* Bi1 Cr2 O5 (space group P21/c, no. 14), (11-1) surface: DFT (r2SCAN) surface energy 1.06 J/m2